crystal & space group & case & method & remark & result \\
\hline
N2O3Ti3 & No. 8 & S on the N site (SN), at (0.82, 0, 0.06), Wyckoff 2a & r2SCAN with HSE06 band edges & further charges may be stable & (0/1+) level relative to the valence band maximum 2.96 eV; (0/1+) level's depth below the conduction band minimum 0.01 eV \\
Y3CuGeSe7 & P63 & Cu vacancy & r2SCAN with HSE06 band edges & - & (0/1+) level relative to the valence band maximum 0.09 eV; (0/1+) level's depth below the conduction band minimum 1.97 eV; (1-/0) level relative to the valence band maximum 0.24 eV; (1-/0) level's depth below the conduction band minimum 1.82 eV \\
monoclinic ZrO2 & P21/c & C on Zr's site & DD-RSH-CAM & - & (1+/4+) level relative to the valence band maximum 1.35 eV; (1+/4+) level's depth below the conduction band minimum 4.93 eV; (0/1+) level relative to the valence band maximum 1.64 eV; (0/1+) level's depth below the conduction band minimum 4.64 eV; (2-/0) level relative to the valence band maximum 5.17 eV; (2-/0) level's depth below the conduction band minimum 1.11 eV \\
pyrochlore La2Hf2O7 & Fd-3m & Hf vacancy & hybrid DFT (HSE06) & - & (1-/0) level relative to the valence band maximum 1.73 eV; (1-/0) level's depth below the conduction band minimum 4.25 eV \\
HT-clinoenstatite magnesium metasilicate & - & F on the O site (FO), 8f (0.12, 0.25, 0.16) & r2SCAN with HSE06 band edges & - & (1-/1+) level relative to the valence band maximum 5.55 eV; (1-/1+) level's depth below the conduction band minimum 1.03 eV \\
Al2As2Ga2O9 & No. 55 & Se on the As site (SeAs) & DD-RSH-CAM & - & (1-/1+) level relative to the valence band maximum 3.99 eV; (1-/1+) level's depth below the conduction band minimum 2.33 eV; (3-/1-) level relative to the valence band maximum 4.63 eV; (3-/1-) level's depth below the conduction band minimum 1.69 eV \\
CH10AlFN2O6P2 & Cmcm & H vacancy, site 8f at 0 0.52 0.63 & hybrid DFT (HSE06) & - & (0/1+) level relative to the valence band maximum 1.48 eV; (0/1+) level's depth below the conduction band minimum 5.85 eV; (1-/0) level relative to the valence band maximum 4.03 eV; (1-/0) level's depth below the conduction band minimum 3.30 eV \\
corundum (alumina) & - & N on the O site neighboring Ga on the Al site (NO–GaAl) & DFT (r2SCAN) & Ga_Al–N_O(+4) may not be converged & (3+/4+) level relative to the valence band maximum -0.62 eV \\
Janus SSeSn & No. 156 & N on the Se site (NSe) & r2SCAN+rVV10 with HSE06 band edges & - & (1-/0) level relative to the valence band maximum 0.87 eV; (1-/0) level's depth below the conduction band minimum 0.75 eV \\
CsO8P2Sb & No. 147 & Tm on the Sb site (TmSb) & hybrid DFT (HSE06) & further charges may be stable; 4f levels left out & (2-/1-) level relative to the valence band maximum 1.60 eV; (2-/1-) level's depth below the conduction band minimum 3.64 eV \\
rubidium zinc hydride (Rb2ZnH4) & No. 62 & missing H atom (VH), 4c site (0.46, 0.25, 0.59) & DD-RSH-CAM & - & (0/1+) level relative to the valence band maximum 4.17 eV; (0/1+) level's depth below the conduction band minimum 2.70 eV; (1-/0) level relative to the valence band maximum 5.27 eV; (1-/0) level's depth below the conduction band minimum 1.60 eV \\
rutile SnO2 & P42/mnm & Ga on Sn's site next to a vacancy of O & hybrid DFT (HSE06) & at or just beyond a band edge in HSE06 & (0/1+) level relative to the valence band maximum 2.89 eV; (0/1+) level's depth below the conduction band minimum -0.05 eV \\